DFT results

Crystal; Space group; Case; Functional; Direction-averaged lattice thermal conductivity κ_lat at 300 K from the phonon BTE with a machine learning potential and one element's atomic mass altered [W/(m K)]; Maximum directional κ_lat at T = 300 K from the phonon BTE with an ML potential and an artificial mass for one element [W/(m K)]; Boltzmann-transport lattice thermal conductivity κl along the poorest-conducting direction at 300 K from a machine-learned force field after mass substitution on one element [W/(m K)]; Lattice thermal conductivity anisotropy ratio κ_max/κ_min at 300 K (BTE, machine-learned potential, one element's mass changed); Average κL at 300 K without isotope scattering (MLIP, BTE, one element's mass altered) [W/(m K)]; Mean relative phonon linewidth at 300 K (BTE, machine-learning potential, one element's mass changed) [%]
Mg3As2O8; P21/c; temperature: 300, mass of: Mg, mass: 51.7; Boltzmann equation in PET-MAD, on a structure that the potential relaxed and DFT didn't, with Mg's mass set to 51.7; 5.05; 6.50; 4.30; 1.51; 5.10; 1.65
zinc gallium telluride ZnGa2Te4; I-4; temperature: 300, mass of: Zn, mass: 200.6; Boltzmann equation in PET-MAD, on a structure that the potential relaxed and DFT didn't, with Zn's mass set to 200.6; 4.35; 4.42; 4.20; 1.05; 4.59; 0.80
bismuth manganese titanium oxide BiMnTiO5; Pbam; temperature: 300, mass of: Ti, mass: 178.5; Boltzmann equation in PET-OMat, on a structure that the potential relaxed and DFT didn't, with Ti's mass set to 178.5; 1.70; 2.03; 1.48; 1.38; 1.70; 5.12